At the r2SCAN+rVV10 with HSE06 band edges level, antisite Br on the N sublattice in alpha-TiNBr (Δμ from equilibrium with the host's decomposition products) (remark: further charges may be stable) shows a defect formation energy ΔHD,q (q = 0, EF = EV) of 2.43 eV.
According to r2SCAN+rVV10 with HSE06 band edges, a S vacancy in 2H-WS2 has a 300 K emission peak width (FWHM) for capture of a VBM hole by the -1 charge state of 0.17 eV.
According to r2SCAN+U, AgFe(SO4)2 (C2/m) has an electron effective mass perpendicular to the bc plane of 38 m0.
According to HSE12, CuGa7 (Fm-3m) has a DOS near EF (about ±0.2 eV) of 0.254 states/eV per atom.
At the SG4 level, a Zr-for-Ta substitution (site 3 of 4) in HfTa2WC4 (R3m) (doped with 25% zirconium) shows a DOS near EF (about ±0.4 eV) of 0.296 states/eV per atom.
According to r²SCAN, Sc5Ag2 (Ibam) has a number of 3d electrons per scandium atom in filled states of 1.9, a band center ε_3d − EF of occupied Sc states of -1.16 eV, a number of 4d electrons per silver atom in filled states of 9.7 and a band center ε_4d − EF of occupied Ag states of -5.49 eV.
At the r²SCAN level, recoil-free γ-ray resonance absorption by tin-119 in ScZrSnC (P63mc) shows a chemical isomer shift of tin relative to SnO2 or CaSnO3 of 2.16 mm/s, a nuclear quadrupole splitting of Sn of 2.89 mm/s, an electric field gradient (EFG) Vzz at tin nuclei of -34.9 ×10²¹ V/m² and an EFG asymmetry parameter η at the Sn site of 0.00.
According to HSE06+D3, Ga2GeTe (I-42d) (remark: without LO-TO splitting) has a highest phonon wavenumber at q = 0 (without LO–TO splitting) of 308 cm^-1.
At the r²SCAN level, MgZnGeO4 (P4122) shows a number of 3d electrons per zinc atom in filled states of 9.9, a DOS-weighted average of E − E_VBM over occupied Zn 3d states of -3.90 eV, a number of 4s electrons per germanium atom in filled states of 0.6, a DOS-weighted average of E − E_VBM over occupied Ge 4s states of -7.36 eV, a number of 4p electrons per germanium atom in filled states of 0.9 and a DOS-weighted average of E − E_VBM over occupied Ge 4p states of -4.37 eV.
According to r2SCAN+rVV10, amorphous Sn0.09Te0.74S0.17 (remark: a learned potential made the glass) has a harmonic heat capacity at 100 K of 0.179 J/(g K), a harmonic heat capacity at 150 K of 0.200 J/(g K), a harmonic heat capacity at 200 K of 0.210 J/(g K), a harmonic heat capacity at 250 K of 0.215 J/(g K), a harmonic heat capacity at 300 K of 0.218 J/(g K) and a harmonic heat capacity at 400 K of 0.221 J/(g K).
According to r2SCAN+rVV10, the interface between Au(111) and HfO2(−111) (baddeleyite type) (remark: this method failed a lab check: a work of adhesion's change between two substrates) has a work of separation (WoS) of 0.77 J m-2, a work of adhesion (capped at twice the metal surface energy) of 0.77 J m-2 and a wetting angle of 112 °.
According to r2SCANh, L12 LuPd3 has an E_f of -0.99 eV/atom.
According to r2SCAN+rVV10, Pnma GeS(100) covered by C2/c SrGeO3(10-1) has a work of interfacial separation of 0.337 J m-2, a shortest nearest-neighbor distance across the interface of 2.06 angstrom and a potential step due to the interface dipole of -0.751 eV.
According to r2SCAN+rVV10, BeSnSb2 (I-42d) has a constant-volume specific heat capacity at 298 K of 0.240 J/(g K).
At the r²SCAN level, Sc6RuIn3 (P21/m) shows a mean Bader charge on scandium atoms of 1.29 e, a mean Bader charge on ruthenium atoms of -2.84 e and a mean Bader charge on indium atoms of -1.63 e.
According to r2SCAN with HSE06 band edges, an Al-for-Zr substitution in t-ZrO2 (optimal growth conditions for forming the defect) has a defect formation energy ΔHD,q (q = +2, EF = EV) of -0.38 eV, a defect formation energy ΔHD,q (q = +1, EF = EV) of 0.75 eV, a defect formation energy ΔHD,q (q = 0, EF = EV) of 2.60 eV and a defect formation energy ΔHD,q (q = -1, EF = EV) of 3.61 eV.